Crystal  Symmetry  System  Theory  Cohesive energy [eV per atom]  experimental value
kesterite-type CZGS  -  -  r2SCAN  3.67  -
aluminium nitride  No. 216  -  r2SCAN+rVV10  5.92  AlN (P63mc): cohesive energy = 267.8 kcal/mol, or 5.806 eV per atom
LuAu₂  No. 139  on the r2SCAN structure  RPA  4.37  -